First-principles data

Compound & Symmetry & System & Method & Remark & Result \\
\hline
Cu-Zn compound Cu₁₅Zn & P4/mmm & - & DFT (r2SCAN) & - & reflectivity at 450 nm 58 %; reflectivity at 550 nm 68 %; reflectivity at 633 nm 75 %; reflectivity at 650 nm 78 % \\
C₈H₂₀I₄N₂Pb & P2₁/c & - & r2SCAN+rVV10 & - & m*_e (∥ layers) 0.25 mₑ; DOS effective mass m_d* of the conduction band 2.1 mₑ; 300 K effective density of conduction-band states N_C 7.7e+19 cm^-3; energy separation between the two lowest conduction bands 0.00 eV; hole mass 0.47 mₑ; in-plane hole effective mass 0.32 mₑ \\
Al4Ge3 & P-4m2 & - & DFT (r2SCAN) & - & density ρ 4.03 g/cm^3; ΔE vs. competing phases 18 meV atom⁻¹; atomisation energy per atom 3.70 eV/atom; DOS at the Fermi level 0.22 per eV per atom \\
orthorhombic GeS2 & Fdd2 & S on Ge's site, site 16b at 0.12 0.11 0.27 & r2SCAN+rVV10 with HSE06 band edges & further charges may be stable & (+2/0) transition level above the valence band 1.27 eV; (+2/0) transition level below the conduction band 2.26 eV; acceptor ionization energy (0/-1) 2.19 eV; (0/-1) acceptor level below the conduction band 1.33 eV; (-1/-2) double acceptor level above the valence band 2.48 eV; (-1/-2) double acceptor level below the conduction band 1.04 eV \\
TlF3 & Pnma & - & DFT (r2SCAN) & - & vibrational contribution to the free energy at 50 K 43 meV atom⁻¹; vibrational contribution to the free energy at 100 K 40 meV atom⁻¹; vibrational contribution to the free energy at 200 K 25 meV atom⁻¹; vibrational contribution to the free energy at 298 K 1 meV atom⁻¹; vibrational contribution to the free energy at 600 K -115 meV atom⁻¹; vibrational contribution to the free energy at 1000 K -326 meV atom⁻¹ \\
HfSe3 & P21/m & at 300 K & r2SCAN+rVV10 & - & median v_g (heat carriers, lowest-κ direction) 1.3 km s⁻¹; median phonon lifetime (heat-carrying modes, minimum-κ direction) 64 ps \\
film of Pt₂Si on SiGe(110) & - & - & DFT (r2SCAN) & - & interfacial energy σ 0.47 J/m2 \\
lanthanum yttrium vanadium oxide LaYV₂O₈ & I4̄m2 & - & DFT (r2SCAN) & - & effective mass of conduction electrons within the a–b plane 1.4 mₑ; c-axis electron effective mass 1.1 mₑ \\
Pb2BiFeO6 & C2/m & - & r2SCAN+U & - & main component V_zz of the EFG tensor at Fe -1.34 ×10²¹ V/m²; EFG asymmetry parameter η at the Fe site 0.58 \\
PdP₂O₆ & Pmna & uniaxial strain ε = +1.5% along [100] & MACE-MPA-0 (machine-learned potential) & without LO-TO splitting & highest Γ-point phonon frequency 1107 cm⁻¹ \\
Pd-Al compound Pd₅Al & Pnma & - & DFT (r2SCAN) & - & avg. Bader vol. (Pd) 16.4 Å3; avg. Bader vol. (Al) 5.7 Å3 \\
SrLaAuSTe₂ & Cmcm & - & DFT (r2SCAN) & doubtful & average ε_∞ 8.372; polarization-averaged long-wavelength refractive index 2.893 \\
Zn₅S₃Se₂ & R3̄m & - & DFT-PBEsol & - & average volume per atom 16.8 Å3/atom \\
Nb-W-Mo compound Nb₄W₃Mo₂ & P3̄m1 & - & DFT (r2SCAN) & - & formation energy per atom -0.09 eV/atom \\
Pd3Sn & Pmmn & - & hybrid DFT (HSE06) & - & min. optical phonon freq. at Γ (imag. as negative) 59.20 cm⁻¹ \\
indium chloride InCl₃ & C2/m & hole-type charge carriers & r2SCAN + spin-orbit coupling & - & (PF/τ)_max (300 K) 16 ×10¹⁰ W/(m K² s); (PF/τ)_max (600 K) 24 ×10¹⁰ W/(m K² s); (PF/τ)_max (900 K) 25 ×10¹⁰ W/(m K² s) \\
interface between In(101) and SrMoO₄(112) (scheelite type) & - & - & r2SCAN+rVV10 & this method failed a lab check: a work of adhesion's change between two substrates & ideal work of separation 0.47 J/m2; work of adhesion (limited to the metal's work of cohesion) 0.47 J/m2; contact angle 95 ° \\
O & P42/mnm & at 2 GPa & HSE06+D3 & - & average volume per atom 15.1 Å3/atom \\
cadmium hafnium tin oxide Cd₄Hf₃SnO₁₂ & P1̄ & under uniaxial strain of +3% in the [001] direction, other dimensions fixed & BEEF-vdW & - & calculated direct gap E_g,dir 2.124 eV \\
AlSiTe & R-3m & - & rev-vdW-DF2 & - & average volume per atom 27.2 Å3/atom \\
alpha-Sn & Fd3̄m & biaxial ε_∥ = +4.5%, (001) plane & PET-MAD-S 1.6 (machine-learned potential) & - & strain energy E_s 22.43 meV atom⁻¹; half-trace of the in-plane stress tensor (compression negative) 2.203 GPa \\
Ca-Nb-Rh compound CaNbRh & P4/nmm & - & r2SCAN+rVV10 & - & electron population outside the atomic regions per formula unit 0.07 \\
indium gallium aluminum phosphide InGaAlP₃ & P1 & neutral P interstitial (Pᵢ), 24-atom host supercell & hybrid DFT (HSE06) & - & calculated width of the largest electronic gap close to E_F 0.811 eV; calculated HOMO-LUMO gap 0.000 eV \\
cesium yttrium tungsten oxide CsYW₂O₈ & P3̄m1 & - & hybrid DFT (HSE06) & - & calculated minimum direct band gap 6.30 eV; calculated band gap including spin-orbit coupling 6.13 eV; calculated min. direct gap (incl. SOC) 6.23 eV \\